Au2SbI in P-3 | r2SCAN+rVV10 | cell volume (Z = 18): 2020 Å³
Sc8TeS3 in I4mm, tetragonal | DFT-r2SCAN | cell volume (24 atoms): 525.1 Å³ | volume per atom: 21.88 Å³
Rb2SrO2 in P-3m1, trigonal | mBEEF | cell volume (Z = 1): 132.1 Å³
Ga3As2Bi in I-4m2, tetragonal | DFT-PBE | cell volume (Z = 2): 321.2 Å³ | volume per atom: 26.77 Å³
Hf2CoGe2 in P4/mbm, tetragonal | r2SCAN+rVV10 | cell volume: 161.2 Å³ | number of atoms in the cell: 10
PuAl3 in Pm-3m, cubic | HISS (remark: not the ground state) | cell volume (4 atoms): 76.33 Å³
hafnium indium carbide MAX phase in P63/mmc, hexagonal | TPSS | cell volume: 140.2 Å³ | number of formula units Z: 2 | volume per atom: 17.52 Å³
Sr2MgSe3 in Immm, orthorhombic | DFT-r2SCAN | cell volume (Z = 2): 330.0 Å³
Sn5GeSi10 in P2 | DFT-PBEsol | cell volume: 387.5 Å³ | number of formula units Z: 1
In5GaAs2P4 in C2, monoclinic | DFT (LDA) | cell volume: 595.9 Å³ | number of formula units Z: 2 | volume per atom: 24.83 Å³
SeAtCl in P1, triclinic | r2SCAN+rVV10 | cell volume: 230.9 Å³ | number of atoms in the cell: 6
In6Bi2SbSe3 in C2/m, monoclinic | DFT-PBEsol | cell volume (24 atoms): 642.5 Å³ | volume per atom: 26.77 Å³
Ag5FCl4 in I4/mmm, tetragonal | DFT-r2SCAN | cell volume (20 atoms): 426.3 Å³ | volume per atom: 21.31 Å³
tungsten tetraboride in P63/mmc, hexagonal | BLYP | cell volume: 85.60 Å³ | number of atoms in the cell: 10
Sr3Ga2O6 in Pbcn | DFT-r2SCAN | cell volume (44 atoms): 800.8 Å³
LiCu2GaS4 in Fmm2, orthorhombic | PET-OMat-S (machine-learned potential) | cell volume (Z = 4): 607.4 Å³